{"compound": "tetragonal Dy₂O₂Te", "space_group": "I4/mmm, No. 139", "system": "under biaxial strain of +1.5% in the (001) plane", "method": "PBE", "density of states within about 0.2 eV of the Fermi energy [states/eV per atom]": 2.583, "spin polarization around the Fermi energy [%]": -94.53, "maximum local spin moment [μ_B]": 4.734, "E(ε) − E(0) [meV/atom]": 4.444, "avg. in-plane stress (+ = tension) [GPa]": 2.430}
{"compound": "InAlPAs", "space_group": "Cc", "method": "PBEsol", "min. internuclear distance [Å]": 2.373}